[GFN1-xTB (tight binding)] B₃P₂N (space group Imm2): Vickers hardness (empirical model) = 25.56 GPa, v_L (polycrystal) = 11.87 km s⁻¹, aggregate shear-wave velocity V_S = 7.413 km s⁻¹, Debye temperature from elastic constants = 1139 K
[MACE-MPA-0 (machine-learned potential)] InB₃N₄ (space group P4̄3m): Vickers hardness (empirical model) = 14.98 GPa, v_L (polycrystal) = 8.355 km s⁻¹, aggregate shear-wave velocity V_S = 4.375 km s⁻¹, Debye temperature from elastic constants = 724.2 K